Simulation summary

| Compound | Symmetry | Theory | Result |
|---|---|---|---|
| cubic AuCa6Sr2 | Fm-3m, cubic | r²SCAN | EFG tensor eigenvalue V_zz for Sr 0.00 ×10²¹ V/m²; EFG tensor eigenvalue V_zz for Au 0.00 ×10²¹ V/m² |
| tetragonal PdNiSc2 | P4/mmm, tetragonal | r²SCAN | EFG tensor eigenvalue V_zz for Sc 0.21 ×10²¹ V/m²; Sc-site field-gradient asymmetry parameter 0.86; Sc quadrupolar coupling magnitude 1.12 MHz; highest Sc NQR frequency 0.221 MHz; EFG tensor eigenvalue V_zz for Ni -0.53 ×10²¹ V/m²; Ni-site field-gradient asymmetry parameter 0.00 |
| hexagonal Sn2Pd4LaBa | P-6m2, hexagonal | r²SCAN | EFG tensor eigenvalue V_zz for Ba -13.1 ×10²¹ V/m²; Ba-site field-gradient asymmetry parameter 0.00; Ba quadrupolar coupling magnitude 75.0 MHz; highest Ba NQR frequency 37.5 MHz; EFG tensor eigenvalue V_zz for La -9.56 ×10²¹ V/m²; La-site field-gradient asymmetry parameter 0.00 |
| C11H12ClNO3 | P-1 | r2SCAN+rVV10 | EFG tensor eigenvalue V_zz for N -2.59 ×10²¹ V/m²; N-site field-gradient asymmetry parameter 0.05; N quadrupolar coupling magnitude 1.28 MHz; highest N NQR frequency 0.975 MHz; EFG tensor eigenvalue V_zz for Cl 32.9 ×10²¹ V/m²; Cl-site field-gradient asymmetry parameter 0.02 |
| tetragonal PbRb2Cl2F4 | I4/mmm, tetragonal | r2SCAN+rVV10 | EFG tensor eigenvalue V_zz for Rb -7.53 ×10²¹ V/m²; Rb-site field-gradient asymmetry parameter 0.00; Rb quadrupolar coupling magnitude 24.3 MHz; highest Rb NQR frequency 12.1 MHz; EFG tensor eigenvalue V_zz for Pb 3.11 ×10²¹ V/m²; Pb-site field-gradient asymmetry parameter 0.00 |
| orthorhombic PbRb2Br3Cl | Immm, orthorhombic | r2SCAN+rVV10 | EFG tensor eigenvalue V_zz for Cl 7.42 ×10²¹ V/m²; Cl-site field-gradient asymmetry parameter 0.33; Cl quadrupolar coupling magnitude 14.7 MHz; highest Cl NQR frequency 7.46 MHz |
| orthorhombic Zn7La | Immm, orthorhombic | r²SCAN | EFG tensor eigenvalue V_zz for La -7.87 ×10²¹ V/m²; La-site field-gradient asymmetry parameter 0.31; La quadrupolar coupling magnitude 39.2 MHz; highest La NQR frequency 8.32 MHz |
| AuIn2S3Cl | R-3m | r²SCAN | EFG tensor eigenvalue V_zz for S 1.82 ×10²¹ V/m²; S-site field-gradient asymmetry parameter 0.29; S quadrupolar coupling magnitude 3.06 MHz; highest S NQR frequency 1.55 MHz; EFG tensor eigenvalue V_zz for Cl -1.31 ×10²¹ V/m²; Cl-site field-gradient asymmetry parameter 0.00 |
| tetragonal PdFeCa2N | P4/mmm, tetragonal | r²SCAN | EFG tensor eigenvalue V_zz for N -1.36 ×10²¹ V/m²; N-site field-gradient asymmetry parameter 0.00; N quadrupolar coupling magnitude 0.673 MHz; highest N NQR frequency 0.505 MHz |
| orthorhombic AuPtCa | Imma, orthorhombic | r²SCAN | EFG tensor eigenvalue V_zz for Ca 0.34 ×10²¹ V/m²; Ca-site field-gradient asymmetry parameter 0.58; Ca quadrupolar coupling magnitude 0.331 MHz; highest Ca NQR frequency 0.069 MHz |
| monoclinic Hf2V2O12S | Cc, monoclinic | r²SCAN | EFG tensor eigenvalue V_zz for S -1.08 ×10²¹ V/m²; S-site field-gradient asymmetry parameter 0.97; S quadrupolar coupling magnitude 1.81 MHz; highest S NQR frequency 1.04 MHz |
| monoclinic BeI2O6 | C2/c, monoclinic | r2SCAN+rVV10 | EFG tensor eigenvalue V_zz for Be 0.106 ×10²¹ V/m²; Be-site field-gradient asymmetry parameter 0.99; Be quadrupolar coupling magnitude 0.136 MHz; highest Be NQR frequency 0.078 MHz; EFG tensor eigenvalue V_zz for I -59.2 ×10²¹ V/m²; I-site field-gradient asymmetry parameter 0.06 |